Computed values

- orthorhombic NpPtCsO6 in Imma, #74: hybrid DFT (HSE06) calculated single-spin-channel band gap 1.47 eV